Calculated properties

We ran r2SCAN meta-GGA on Cu2InTeS2 (space group Cc) and found that its states at the Fermi level per eV per atom of its element (Cu 3d) is 0.54, its states at the Fermi level per eV per atom of its element (In 5s) is 0.016, its states at the Fermi level per eV per atom of its element (In 5p) is 0.058, its states at the Fermi level per eV per atom of its element (Te 5s) is 0.010, its states at the Fermi level per eV per atom of its element (Te 5p) is 0.98 and its states at the Fermi level per eV per atom of its element (S 3p) is 0.37.
We ran r2SCAN meta-GGA on orthorhombic VRhIrPt (space group Pmmm, No. 47) and found that its states at the Fermi level per eV per atom of its element (V 3d) is 1.26, its states at the Fermi level per eV per atom of its element (Rh 4d) is 0.63, its states at the Fermi level per eV per atom of its element (Ir 5d) is 0.58 and its states at the Fermi level per eV per atom of its element (Pt 5d) is 0.40.
We ran r2SCAN meta-GGA on Ag2In (space group C2/c) and found that its states at the Fermi level per eV per atom of its element (Ag 4d) is 0.049, its states at the Fermi level per eV per atom of its element (In 5s) is 0.11 and its states at the Fermi level per eV per atom of its element (In 5p) is 0.43.
When Y7Cu3 (space group P63mc) is calculated with r2SCAN meta-GGA, the states at the Fermi level per eV per atom of its element (Y 4d) is 0.94 and the states at the Fermi level per eV per atom of its element (Cu 3d) is 0.054.
We ran r2SCAN meta-GGA on tetragonal Pd5SnTe (space group P4/mmm, No. 123) and found that its states at the Fermi level per eV per atom of its element (Pd 4d) is 0.47, its states at the Fermi level per eV per atom of its element (Sn 5s) is 0.061, its states at the Fermi level per eV per atom of its element (Sn 5p) is 0.75, its states at the Fermi level per eV per atom of its element (Te 5s) is 0.13 and its states at the Fermi level per eV per atom of its element (Te 5p) is 0.60.
When tetragonal MgIr4ZnGa2 (space group P4/mmm, No. 123) is calculated with r2SCAN meta-GGA, the states at the Fermi level per eV per atom of its element (Ir 5d) is 0.28, the states at the Fermi level per eV per atom of its element (Zn 3d) is 0.020, the states at the Fermi level per eV per atom of its element (Ga 4s) is 0.023 and the states at the Fermi level per eV per atom of its element (Ga 4p) is 0.13.
When Y8AgGe5 (space group I-4) is calculated with r2SCAN meta-GGA, the states at the Fermi level per eV per atom of its element (Y 4d) is 0.70, the states at the Fermi level per eV per atom of its element (Ag 4d) is 0.028, the states at the Fermi level per eV per atom of its element (Ge 4s) is 0.010 and the states at the Fermi level per eV per atom of its element (Ge 4p) is 0.11.
When hexagonal ScCrC2 (space group P6_3/mmc, No. 194) is calculated with r2SCAN meta-GGA, the states at the Fermi level per eV per atom of its element (Sc 3d) is 0.37, the states at the Fermi level per eV per atom of its element (Cr 3d) is 0.87 and the states at the Fermi level per eV per atom of its element (C 2p) is 0.093.
We ran r2SCAN meta-GGA on tetragonal LaRu2As2 (space group I4/mmm, No. 139) and found that its states at the Fermi level per eV per atom of its element (La 5d) is 0.57, its states at the Fermi level per eV per atom of its element (La 4f) is 0.12, its states at the Fermi level per eV per atom of its element (Ru 4d) is 0.48, its states at the Fermi level per eV per atom of its element (As 4s) is 0.044 and its states at the Fermi level per eV per atom of its element (As 4p) is 0.21.
We ran r2SCAN meta-GGA on tetragonal Y2Rh4GaGe3 (space group P-4m2, No. 115) and found that its states at the Fermi level per eV per atom of its element (Y 4d) is 0.90, its states at the Fermi level per eV per atom of its element (Rh 4d) is 0.54, its states at the Fermi level per eV per atom of its element (Ga 4s) is 0.041, its states at the Fermi level per eV per atom of its element (Ga 4p) is 0.53, its states at the Fermi level per eV per atom of its element (Ge 4s) is 0.057 and its states at the Fermi level per eV per atom of its element (Ge 4p) is 0.45.
We ran r2SCAN meta-GGA on SrCu2Si2 (space group I4/mmm) and found that its states at the Fermi level per eV per atom of its element (Sr 4d) is 0.30, its states at the Fermi level per eV per atom of its element (Cu 3d) is 0.12 and its states at the Fermi level per eV per atom of its element (Si 3p) is 0.39.
When hexagonal Er5Tl3 (space group P6_3/mcm, No. 193) is calculated with r2SCAN meta-GGA, the states at the Fermi level per eV per atom of its element (Er 5d) is 1.05, the states at the Fermi level per eV per atom of its element (Tl 6s) is 0.018 and the states at the Fermi level per eV per atom of its element (Tl 6p) is 0.79.
We ran r2SCAN meta-GGA on hexagonal RuRh (space group P-6m2, No. 187) and found that its states at the Fermi level per eV per atom of its element (Ru 4d) is 1.05 and its states at the Fermi level per eV per atom of its element (Rh 4d) is 0.94.
We ran r2SCAN meta-GGA on CmFePO (space group P4/nmm) and found that its states at the Fermi level per eV per atom of its element (Cm 6d) is 0.008, its states at the Fermi level per eV per atom of its element (Cm 5f) is 0.005, its states at the Fermi level per eV per atom of its element (Fe 3d) is 0.10, its states at the Fermi level per eV per atom of its element (P 3p) is 0.010 and its states at the Fermi level per eV per atom of its element (O 2p) is 0.002.
We ran r2SCAN+rVV10 on tetragonal CuMg2GeSe4 (space group I-42m, No. 121) and found that its states at the Fermi level per eV per atom of its element (Cu 3d) is 0.31, its states at the Fermi level per eV per atom of its element (Ge 4s) is 0.71, its states at the Fermi level per eV per atom of its element (Ge 4p) is 0.064 and its states at the Fermi level per eV per atom of its element (Se 4p) is 0.49.
We ran r2SCAN meta-GGA on ScMg2Pd5 (space group I4/mmm) and found that its states at the Fermi level per eV per atom of its element (Sc 3d) is 0.48 and its states at the Fermi level per eV per atom of its element (Pd 4d) is 0.13.
We ran r2SCAN meta-GGA on tetragonal Zr9In2Sn (space group P4/mmm, No. 123) and found that its states at the Fermi level per eV per atom of its element (Zr 4d) is 0.67, its states at the Fermi level per eV per atom of its element (In 5s) is 0.017, its states at the Fermi level per eV per atom of its element (In 5p) is 0.25, its states at the Fermi level per eV per atom of its element (Sn 5s) is 0.012 and its states at the Fermi level per eV per atom of its element (Sn 5p) is 0.32.
We ran r2SCAN meta-GGA on V2W5Mo (space group Pbam) and found that its states at the Fermi level per eV per atom of its element (V 3d) is 0.42, its states at the Fermi level per eV per atom of its element (W 5d) is 0.25 and its states at the Fermi level per eV per atom of its element (Mo 4d) is 0.29.
When Ca2Ni3IrSb4 (space group P-4m2) is calculated with r2SCAN meta-GGA, the states at the Fermi level per eV per atom of its element (Ca 3d) is 0.35, the states at the Fermi level per eV per atom of its element (Ni 3d) is 0.69, the states at the Fermi level per eV per atom of its element (Ir 5d) is 1.11, the states at the Fermi level per eV per atom of its element (Sb 5s) is 0.072 and the states at the Fermi level per eV per atom of its element (Sb 5p) is 0.41.
When orthorhombic CaPdIn (space group Pnma, No. 62) is calculated with r2SCAN meta-GGA, the states at the Fermi level per eV per atom of its element (Ca 3d) is 0.29, the states at the Fermi level per eV per atom of its element (Pd 4d) is 0.18, the states at the Fermi level per eV per atom of its element (In 5s) is 0.057 and the states at the Fermi level per eV per atom of its element (In 5p) is 0.63.
We ran r2SCAN meta-GGA on tetragonal Ti5FeNi4 (space group P4/mmm, No. 123) and found that its states at the Fermi level per eV per atom of its element (Ti 3d) is 0.82, its states at the Fermi level per eV per atom of its element (Fe 3d) is 0.50 and its states at the Fermi level per eV per atom of its element (Ni 3d) is 0.51.
When Ti6NbMn2 (space group C2/m) is calculated with r2SCAN meta-GGA, the states at the Fermi level per eV per atom of its element (Ti 3d) is 1.08, the states at the Fermi level per eV per atom of its element (Nb 4d) is 0.85 and the states at the Fermi level per eV per atom of its element (Mn 3d) is 0.40.
We ran r2SCAN meta-GGA on rhombohedral SrGa3(BO3)4 (space group R32, No. 155) and found that its states at the Fermi level per eV per atom of its element (Sr 4d) is 0.028, its states at the Fermi level per eV per atom of its element (Ga 4s) is 0.002, its states at the Fermi level per eV per atom of its element (Ga 4p) is 0.003, its states at the Fermi level per eV per atom of its element (B 2p) is 0.005 and its states at the Fermi level per eV per atom of its element (O 2p) is 0.26.
When rhombohedral NbS2 (space group R-3m, No. 166) is calculated with r2SCAN+rVV10, the states at the Fermi level per eV per atom of its element (Nb 4d) is 1.37 and the states at the Fermi level per eV per atom of its element (S 3p) is 0.24.
When Y6Al7 (space group R-3m) is calculated with r2SCAN meta-GGA, the states at the Fermi level per eV per atom of its element (Y 4d) is 0.86 and the states at the Fermi level per eV per atom of its element (Al 3p) is 0.27.
We ran r2SCAN meta-GGA on tetragonal Pt12In3Ge (space group P4/mmm, No. 123) and found that its states at the Fermi level per eV per atom of its element (Pt 5d) is 0.79, its states at the Fermi level per eV per atom of its element (In 5s) is 0.15, its states at the Fermi level per eV per atom of its element (In 5p) is 0.086, its states at the Fermi level per eV per atom of its element (Ge 4s) is 0.019 and its states at the Fermi level per eV per atom of its element (Ge 4p) is 0.088.
We ran r2SCAN meta-GGA on U2AsON (space group P3m1) and found that its states at the Fermi level per eV per atom of its element (U 6d) is 0.052, its states at the Fermi level per eV per atom of its element (U 5f) is 0.77, its states at the Fermi level per eV per atom of its element (As 4s) is 0.003, its states at the Fermi level per eV per atom of its element (As 4p) is 0.042, its states at the Fermi level per eV per atom of its element (O 2p) is 0.015 and its states at the Fermi level per eV per atom of its element (N 2p) is 0.013.
When BaAgIn2 (space group Cmcm) is calculated with r2SCAN meta-GGA, the states at the Fermi level per eV per atom of its element (Ba 5d) is 0.53, the states at the Fermi level per eV per atom of its element (Ag 4d) is 0.057, the states at the Fermi level per eV per atom of its element (In 5s) is 0.066 and the states at the Fermi level per eV per atom of its element (In 5p) is 0.51.
When monoclinic AgNpI6 (space group C2/m, No. 12) is calculated with r2SCAN+rVV10, the states at the Fermi level per eV per atom of its element (Ag 4d) is 0.25, the states at the Fermi level per eV per atom of its element (Np 6d) is 0.010, the states at the Fermi level per eV per atom of its element (Np 5f) is 0.20 and the states at the Fermi level per eV per atom of its element (I 5p) is 0.25.
We ran r2SCAN meta-GGA on BaAu4Sn12 (space group Im-3) and found that its states at the Fermi level per eV per atom of its element (Ba 5d) is 0.17, its states at the Fermi level per eV per atom of its element (Au 5d) is 0.029, its states at the Fermi level per eV per atom of its element (Sn 5s) is 0.029 and its states at the Fermi level per eV per atom of its element (Sn 5p) is 0.38.
We ran r2SCAN meta-GGA on tetragonal BaCuS2 (space group P4/nmm, No. 129) and found that its states at the Fermi level per eV per atom of its element (Ba 5d) is 0.044, its states at the Fermi level per eV per atom of its element (Cu 3d) is 0.52 and its states at the Fermi level per eV per atom of its element (S 3p) is 0.52.
When tetragonal HfTiRu2 (space group P4/mmm, No. 123) is calculated with r2SCAN meta-GGA, the states at the Fermi level per eV per atom of its element (Hf 5d) is 0.15, the states at the Fermi level per eV per atom of its element (Ti 3d) is 0.22 and the states at the Fermi level per eV per atom of its element (Ru 4d) is 0.12.